First-principles data

| formula | space group | method | remark | result |
|---|---|---|---|---|
| RaPb₂F₆ | I4/mmm | hybrid DFT (HSE06) | - | magnetic moment per formula unit 0.00 μB |
| Y₆MnSi₂S₁₄ | P3 | DFT (r2SCAN) | - | magnetic moment 0.00 μB per formula unit |
| Hf2ZrVN4 | Pmmm | r2SCAN+rVV10 | another spin order may be lower | magnetic moment 2.17 μB/formula unit |
| PbGa₂Br₄ | Cmmm | r2SCAN+rVV10 | - | total spin moment 0.00 μB per formula unit |
| SrVI₄ | P2/m | HSE06+D3(BJ) | another spin order may be lower | total spin moment 3.0 μB per formula unit |
| BaAg₄O₃ | P1 | DFT (r2SCAN) | - | magnetic moment 0.00 μB per formula unit |
| CrFe4 | C2/m | DFT (PBEsol) | another spin order may be lower | net moment per formula unit 8.12 μB |
| Rb₃PbF₆ | P2₁/c | DFT (r2SCAN) | the magnetic order is undecided | total magnetic moment per formula unit 0.00 μB |
| Ca₃CuFe₁₂Ti₁₆O₄₈ | Cm | r2SCAN+U | the magnetic order is undecided | total spin moment 39.00 μB/formula unit |
| MnTiTe₂ | R-3m | r2SCAN+rVV10 | - | magnetic moment per formula unit 0.00 μB |
| VSn2PtS8 | P-3m1 | SCAN | another spin order may be lower | magnetic moment 0.98 μB per formula unit |
| TlPu₃O₉ | P-1 | r2SCAN+U | - | total magnetic moment 7.00 μB per formula unit |
| Ca₂HfVO₆ | C2/m | r2SCAN+U | - | total spin moment 0.00 μB/formula unit |
| MgMnSiO4 | Pnma | r2SCAN+U | - | total spin moment per formula unit 0.00 μB |
| BaGeO₃ | R-3 | vdW-DF3-opt2 | - | net magnetic moment 0.00 μB/formula unit |
| ZnGaMoO₄ | R3m | r2SCAN+U | - | magnetic moment 0.00 μB/formula unit |